Simulation summary

When Ru5Pt intermetallic (space group #38) is calculated with r²SCAN, the electrons per atom (filled shells, Ru 4d) is 7.1, the band centre from the Fermi level (filled shells, Ru 4d) is -3.32 eV, the electrons per atom (filled shells, Pt 5d) is 8.8 and the band centre from the Fermi level (filled shells, Pt 5d) is -4.55 eV.